Compound; Space group; Functional; Remark; Result
RbInC2O6; R-3; optB86b-vdW; -; "volume of the conventional unit cell (hexagonal axes) 423.2 Å³; number of atoms in the cell 30; volume per atom 14.11 Å³"
AcRuGe; P4/nmm; r2SCAN meta-GGA; -; "volume of the conventional unit cell (6 atoms) 144.3 Å³; volume per atom 24.05 Å³"
Fr2AsCl5; I4mm; DFT (PBEsol); -; volume of the conventional unit cell (16 atoms) 565.8 Å³
Nb4SiGe2Sn3; Imm2; DFT (PBEsol); -; "volume of the conventional unit cell 411.1 Å³; number of formula units Z 2"
Sr2Ag4Ga2SnSi; C2; MACE-MPA-0 (machine-learned potential); -; "volume of the conventional unit cell 460.7 Å³; number of formula units Z 2; volume per atom 23.03 Å³"
Pr3Cu4Ge4; Immm; r2SCAN meta-GGA; -; "volume of the conventional unit cell 420.9 Å³; number of formula units Z 2"
scandium orthotantalate; Cmmm; r2SCAN meta-GGA; -; "volume of the conventional unit cell 143.3 Å³; number of formula units Z 2"
Zn2YSnN; P4/mmm; r2SCAN meta-GGA; -; volume of the conventional unit cell (Z = 1) 87.64 Å³
NaAg11Sb4O16; P2; DFT (PBEsol); -; volume of the conventional unit cell (Z = 1) 438.2 Å³
Sn2Pb3Si3; Cmm2; HSE06 hybrid DFT; -; "volume of the conventional unit cell (16 atoms) 491.1 Å³; volume per atom 30.70 Å³"
AgIn3P2Se2; P-4m2; r2SCAN meta-GGA; -; volume of the conventional unit cell (Z = 1) 215.2 Å³
terbium dihydride; Fm-3m; CHGNet 0.3.0 (machine-learned potential); not the ground state; "volume of the conventional unit cell 143.5 Å³; number of formula units Z 4; volume per atom 11.96 Å³"
Cr5Ge; Cmmm; r2SCAN meta-GGA; -; volume of the conventional unit cell (12 atoms) 139.1 Å³
SrVF6; R-3m; ωB97X; -; "volume of the conventional unit cell (hexagonal axes) 307.5 Å³; number of formula units Z 3"
MgAuZn2Se4; I-42m; r2SCAN+SOC; -; volume of the conventional unit cell (Z = 2) 387.1 Å³
ScTiNiB6; Pmma; r2SCAN meta-GGA; -; volume of the conventional unit cell (18 atoms) 156.2 Å³
Y3Au2Al; P4/mmm; HSE06 hybrid DFT; -; "volume of the conventional unit cell 140.2 Å³; number of formula units Z 1"
Zr2Ir2SiGe; Pmn21; SevenNet-0 (machine-learned potential); -; volume of the conventional unit cell (12 atoms) 201.2 Å³
BeAl2Te3Se; P1; PET-MAD-S 1.6 (machine-learned potential); -; volume of the conventional unit cell (7 atoms) 192.1 Å³
zirconium disilicide; I4/mmm; DFT (PBE); -; volume of the conventional unit cell (6 atoms) 99.09 Å³
K2Ag2SnSe4; P2/c; r2SCAN+rVV10; -; "volume of the conventional unit cell 494.5 Å³; number of formula units Z 2"
Ga4CN2O; I-42m; DFT (PBEsol); -; "volume of the conventional unit cell 188.1 Å³; number of formula units Z 2"
ScB3N4; Cm; rev-vdW-DF2; -; volume of the conventional unit cell (Z = 2) 144.6 Å³
C4H5BrClN3; P-1; r2SCAN+D3(BJ); -; "volume of the conventional unit cell 330.2 Å³; number of formula units Z 2"
SrPO3F; P21/c; r2SCAN+D3(BJ)-ATM; -; volume of the conventional unit cell (24 atoms) 322.9 Å³
RbNaHgF6; P312; r2SCAN+SOC; -; volume of the conventional unit cell (Z = 1) 174.0 Å³
TaSiGe; P3112; PET-OMAD-S (machine-learned potential); -; "volume of the conventional unit cell 135.5 Å³; number of atoms in the cell 9"
calcium tantalum oxynitride; Pmc21; revTPSS; -; "volume of the conventional unit cell 246.6 Å³; number of formula units Z 4"
Li2GaAl3; Pmmm; PBE+D3(BJ); -; "volume of the conventional unit cell 100.6 Å³; number of atoms in the cell 6; volume per atom 16.77 Å³"
α-titanium; -; MEAM (force field); -; "volume of the conventional unit cell (2 atoms) 34.70 Å³; volume per atom 17.35 Å³"
silicon(IV) sulfide; P21/c; revPBE+D3(BJ); -; "volume of the conventional unit cell (Z = 4) 251.1 Å³; volume per atom 20.93 Å³"
L12 TiPt3; -; r2SCAN meta-GGA; -; volume of the conventional unit cell (4 atoms) 60.64 Å³